Computed values

Within LDA, NbRh3 (Pm-3m) is found to have a density of states within about 0.2 eV of the Fermi level of 0.545 states/eV per atom and a mean Fermi velocity of 5.417 10⁵ m/s.
BrClLa2O2 (P4mm) was studied in Boltzmann equation in r2SCAN, where its share of the lattice thermal conductivity that is tunnelling between modes at 300 K by the Boltzmann equation in r2SCAN equals 3 %, its mean lattice thermal conductivity in r2SCAN at 300 K equals 4.04 W/(m K), its ratio of the best direction's lattice thermal conductivity to the worst's at 300 K by the Boltzmann equation in r2SCAN equals 4.45, its lattice thermal conductivity in its worst direction at 300 K by the Boltzmann equation in r2SCAN equals 1.22 W/(m K) and its mean width of the phonons, as a share of their frequency, at 300 K by the Boltzmann equation in r2SCAN equals 2.0 %.
Within r²SCAN, CoLi2Mn3O8 (R3m) is found to have a volume of 9.6 Å³/atom.
Within HSE, CsLiSO3·2H2O (Cm) is found to have a calculated least direct gap of 6.38 eV.